Calculated properties

We ran DFT (r2SCAN) on CoFeSi (Pnma) and found that its ratio of the second-greatest to the greatest of the three principal plasma energies is 1, its share of sunlight that a flat surface absorbs is 42 %, its transmittance of daylight through a film 10 nm thick is 29 %, its plasmonic quality −ε1/ε2 at 633 nm is 0.06, its reflectance at 633 nm is 52 % and its contrast of the reflectance between polarisations at 633 nm is 1 points.